Calculated properties

Task: estimate the HSE06 with spin–orbit coupling result for conduction-band electrons in Ti<sub>3</sub>Ni<sub>4</sub>Sb<sub>4</sub> (#121).
Answer: peak thermoelectric power factor per relaxation time at 300 K 9.1 ×10¹⁰ W/(m K² s), peak thermoelectric power factor per relaxation time at 600 K 31 ×10¹⁰ W/(m K² s) and peak thermoelectric power factor per relaxation time at 900 K 55 ×10¹⁰ W/(m K² s)

Q: What does r2SCAN+rVV10 give for AuSn<sub>5</sub>Se<sub>4</sub> (#139)?
A: The ε″ (interband, 3 eV) is 18 and the ε″ (interband, 5 eV) is 4.4.

Q: What does r2SCAN+rVV10 shifted to the HSE06 gap give for FrCeS<sub>2</sub> (#194)?
A: The refractive index perpendicular to the c axis at 589 nm is 2.12 and the index of refraction for c-polarized light (589 nm) is 2.05.

Task: estimate the SevenNet-0 (machine-learned potential) result for CdSiF<sub>6</sub> (#148) ((10-10) biaxial strain, ε<sub>∥</sub> = +2%, ε<sub>⊥</sub> = 0).
Answer: softest optical mode frequency at q = 0 (negative if unstable) 86.12 1/cm

Q: What does r2SCAN give for CoNiZn<sub>2</sub> (#123)?
A: The real part of the dielectric constant at a wavelength of 633 nm is -9.0 and the imaginary part of the dielectric constant at a wavelength of 633 nm is 17.

Task: estimate the r2SCAN result for LaAu<sub>2</sub>Al<sub>4</sub>Si (#129).
Answer: 400–700 nm absorption cross section per volume of a sphere in water in the small-particle limit 12 μm²/μm³ and 700–1350 nm absorption cross section per volume of a sphere in water in the small-particle limit 6.1 μm²/μm³

Q: What does r2SCAN give for Nb3V8Al (P3m1)?
A: The product of resistivity and electron mean free path along the least favourable axis is 34.6 ×10⁻¹⁶ Ω m².

Q: What does r2SCAN give for Sr<sub>2</sub>PtO<sub>3</sub> (#71)?
A: The energy spacing of the two uppermost valence bands is 0.08 eV.